We ran PET-OMat-S (machine-learned potential) on heazlewoodite (Ni3S2) and found that its volume of the unit cell (hexagonal axes) is 200.4 Å³ and its number of atoms in the cell is 15.

When AgCuLiTe2 (space group C2/m) is calculated with DFT (PBE), the unit cell volume (Z = 2) is 279.6 Å³.

When Nb3Br8 (space group R-3m) is calculated with DFT (LDA), the cell volume (hexagonal axes, 66 atoms) is 1587 Å³.

When YScGa3 (space group Cmcm) is calculated with DFT (r2SCAN), the cell volume V is 411.0 Å³ and the number of formula units Z is 4.

We ran GFN1-xTB (tight binding) on AlGa2InP3Sb (space group Pm) and found that its volume of the conventional unit cell is 190.7 Å³ and its number of formula units Z is 1.

We ran r2SCAN+rVV10 on AuBr2Cl4CuRb2 (space group I4/mmm) and found that its unit cell volume (Z = 2) is 540.2 Å³.

We ran DFT (PBEsol) on Ba3Hf2O9Sn (space group P4/mmm) and found that its unit cell volume is 212.7 Å³, its number of formula units Z is 1 and its volume per atom is 14.18 Å³.

We ran DFT (r2SCAN) on MoO32Zr15 (space group P1) and found that its cell volume is 539.5 Å³ and its number of atoms in the cell is 48.

We ran PET-OMat-S (machine-learned potential) on KNaSrSn (space group F-43m) and found that its unit cell volume is 547.5 Å³ and its number of atoms in the cell is 16.

We ran DFT (PBEsol) on MnP-type PRu and found that its volume of the conventional unit cell is 105.2 Å³ and its number of formula units Z is 4.

When Ba2MnO6Ti (space group R-3m) is calculated with r2SCAN+U, the cell volume V (hexagonal axes, 60 atoms) is 782.4 Å³ and the volume per atom is 13.04 Å³.

When B2CoV (space group Pnma) is calculated with DFT (r2SCAN), the volume of the conventional unit cell is 135.8 Å³, the number of formula units Z is 4 and the volume per atom is 8.490 Å³.

When PuSe2 (space group P4/nmm) is calculated with DFT (r2SCAN), the volume of the unit cell is 142.6 Å³, the number of atoms in the cell is 6 and the volume per atom is 23.76 Å³.

We ran DFT (r2SCAN) on PrGaO3 (space group Pnma) and found that its unit-cell volume (Z = 4) is 234.4 Å³.

When Ba4NaO12Ta3 (space group Im-3m) is calculated with DFT (r2SCAN), the cell volume (Z = 2) is 568.3 Å³.

We ran DFT (r2SCAN) on CoLa2MnO6 (space group Pmma) and found that its cell volume V is 233.8 Å³ and its number of atoms in the cell is 20.

When Ag6MnSe4 (space group I-42m) is calculated with DFT (r2SCAN), the conventional cell volume (Z = 2) is 465.3 Å³.

When Bi3I6Te2Tl (space group C2) is calculated with r2SCAN+rVV10, the conventional cell volume is 2005 Å³ and the number of formula units Z is 4.

We ran DFT (r2SCAN) on Cr3Hf4Na2O24Si3 (space group P1) and found that its cell volume V (Z = 2) is 1117 Å³.

When Ni13Pt2 (space group P-1) is calculated with DFT (r2SCAN), the unit cell volume (15 atoms) is 175.8 Å³.

When Fe5Ni6Cu (space group Cmmm) is calculated with DFT (r2SCAN), the volume of the unit cell (Z = 2) is 268.6 Å³.

We ran DFT (r2SCAN) on CuFeIrS4 (space group Imma) and found that its conventional cell volume (Z = 4) is 461.4 Å³.

We ran MACE-MPA-0 (machine-learned potential) on KCuO (space group Cmcm) and found that its cell volume is 264.9 Å³, its number of formula units Z is 4 and its volume per atom is 22.07 Å³.

We ran r2SCAN+rVV10 on Ca3H2La8N9 (space group C2/m) and found that its unit cell volume is 782.3 Å³ and its number of formula units Z is 2.

When O5Ti3 (space group C2/m) is calculated with r2SCAN+U, the conventional cell volume is 358.1 Å³ and the number of atoms in the cell is 32.

When Sb2TeY3 (space group P-3m1) is calculated with HSE12, the conventional cell volume (Z = 1) is 176.6 Å³.

When BiPSb2 (space group I-42d) is calculated with DFT (r2SCAN), the cell volume V is 425.2 Å³ and the number of formula units Z is 4.

When CaO6SrZr2 (space group Amm2) is calculated with DFT (PBE), the volume of the unit cell is 288.9 Å³ and the number of formula units Z is 2.

When C2Fe2V3 (space group I4/mmm) is calculated with DFT (r2SCAN), the cell volume V (Z = 2) is 146.6 Å³.

We ran CHGNet 0.3.0 (machine-learned potential) on Ag2PdSn (space group Pm) (remark: doubtful: it relaxed to a cell whose proportions differ from the given one's by over 8%) and found that its cell volume V (8 atoms) is 150.0 Å³ and its volume per atom is 18.75 Å³.

When Mo2Ta2W3 (space group R-3m) is calculated with DFT (r2SCAN), the conventional cell volume (hexagonal axes, 21 atoms) is 342.3 Å³.

We ran r2SCAN+SOC on Nb8Si (space group I4/mmm) and found that its volume of the conventional unit cell is 314.8 Å³ and its number of atoms in the cell is 18.